amorphous Si₀.₅₈₁N₀.₄₁₉:H (26 at.% H, mass density 2.495 g cm⁻³) was studied in r2SCAN+rVV10 (remark: a learned potential made the glass), where its phonon entropy Sph (T = 300 K) equals 1.29 k_B per atom and its zero-point energy per atom equals 133 meV atom⁻¹.

Within r2SCAN+rVV10, HgSbAs (R3m) is found to have a convex hull distance ΔE_hull of 75 meV atom⁻¹, an atomization energy per atom of 2.13 eV atom⁻¹, a N(EF) of 0.18 per eV per atom, an unenhanced Sommerfeld coefficient γ of 1.26 mJ/(mol K²), a volumetric mass density of 7.66 g/cm³ and an E_form (SOC) of 0.090 eV atom⁻¹.

Within PBEsol+DMFT, TiIrGe (P6̄2m) is found to have an electronic specific heat coefficient Cel/T of 7.974 mJ/(mol K²).

Within PBEsol+DMFT, IrCo₃Ni (R3m) is found to have an electronic specific heat coefficient Cel/T of 60.15 mJ/(mol K²).

A thin (110)-oriented layer of NiSe (nickel selenide) (about 9 Å thick) was studied in PBEsol+DMFT, where its electronic specific heat coefficient Cel/T equals 18.016 mJ/(mol K²).

Within r2SCAN, ScRh₂Si (Cmcm) is found to have a convex hull distance ΔE_hull of 43 meV atom⁻¹, an atomization energy per atom of 5.92 eV atom⁻¹, a N(EF) of 0.43 per eV per atom, an unenhanced Sommerfeld coefficient γ of 4.08 mJ/(mol K²) and a volumetric mass density of 7.77 g/cm³.

Within PBEsol+DMFT, Li₂RuO₃ (lithium ruthenate) (C2/m) (C2 order with 50% unlike pairs) is found to have an electronic specific heat coefficient Cel/T of 25.344 mJ/(mol K²).

Mn2Au3 (C2/m) was studied in r2SCAN, where its convex hull distance ΔE_hull equals 11 meV atom⁻¹, its atomization energy per atom equals 3.66 eV atom⁻¹, its N(EF) equals 0.29 per eV per atom, its unenhanced Sommerfeld coefficient γ equals 3.45 mJ/(mol K²), its volumetric mass density equals 14.14 g/cm³ and its E_form (SOC) equals -0.334 eV atom⁻¹.

Within r2SCAN, ordered Ba₀.₂₅Sr₀.₂₅Ca₀.₅Ag (R3̄m) is found to have a convex hull distance ΔE_hull of 73 meV atom⁻¹, an atomization energy per atom of 2.65 eV atom⁻¹, a N(EF) of 0.78 per eV per atom, an unenhanced Sommerfeld coefficient γ of 3.66 mJ/(mol K²) and a volumetric mass density of 5.34 g/cm³.

FeGe₂ (iron digermanide) (Fm3̄m) was studied in r2SCAN, where its convex hull distance ΔE_hull equals 244 meV atom⁻¹, its atomization energy per atom equals 3.93 eV atom⁻¹, its N(EF) equals 0.53 per eV per atom, its unenhanced Sommerfeld coefficient γ equals 3.72 mJ/(mol K²) and its volumetric mass density equals 6.92 g/cm³. When FeGe2 (tetragonal, I4/mcm) is measured, the density is 7.7 g/cm³.

Within r2SCAN, A15 V₃Ge (Pm3̄n) is found to have a convex hull distance ΔE_hull of 0.0 meV atom⁻¹, an atomization energy per atom of 4.86 eV atom⁻¹, a N(EF) of 1.31 per eV per atom, an unenhanced Sommerfeld coefficient γ of 12.36 mJ/(mol K²) and a volumetric mass density of 7.05 g/cm³. Experiment gives it a Sommerfeld coefficient of 30 mJ/(mol K²).

Within PBEsol+DMFT, ZrTiAg(101) surface (P4/nmm) (9.7 Å film) is found to have an electronic specific heat coefficient Cel/T of 11.865 mJ/(mol K²).